Simulation summary

Compound  Symmetry  Case  Method  Remark  Result
Zn3BeS4  I-42m  Zn on S's site  DD-RSH-CAM  -  (-1/-2) level relative to the valence band maximum 4.31 eV; (-1/-2) level's depth below the conduction band minimum 0.37 eV
In4STe5  C2/m  -  MACE-MPA-0 (machine-learned potential)  without LO-TO splitting  ω_max(Γ) 210 cm^-1